Within hybrid DFT (HSE06), the Si_Hf–Sr_Hf complex in HfO2 (hafnium oxide) in Pca21 (remark: some electrons of Si_Hf–Sr_Hf(-4) may be the host's own) is found to have a binding energy of the complex ((Si_Hf–Sr_Hf)^4- formed from Si_Hf^2- + Sr_Hf^2-, energy cost of separating the pair) of -0.11 eV.

Within hybrid DFT (HSE06), the Cl_O–N_O complex in sapphire (alumina) (remark: the host may rearrange around Cl_O(-1)) is found to have a binding energy of the complex (EF at the CBM, energy cost of separating the pair) of -0.03 eV.

Within hybrid DFT (HSE06), the Vac_O–Vac_Si complex in low quartz (silica) (remark: v_O–v_Si(-4) may not be converged; v_Si(-4) may not be converged) is found to have a binding energy of the complex (EF at the CBM, energy cost of separating the pair) of 0.97 eV.

Within PBE0, Si on Hf's site next to interstitial H in HfZrO4 in Pc (an ordered alloy) is found to have a binding energy of the complex ((Si_Hf–H_i)^1+ formed from Si_Hf^0 + H_i^1+, energy cost of separating the pair) of 0.75 eV and a binding energy of the complex ((Si_Hf–H_i)^1- formed from Si_Hf^0 + H_i^1-, energy cost of separating the pair) of 1.56 eV.